Compound & Symmetry & Functional & Mean interband ε2 from 800 to 2500 nm \\
\hline
LaIr2Ga2 & P4/nmm & DFT-r2SCAN & 30 \\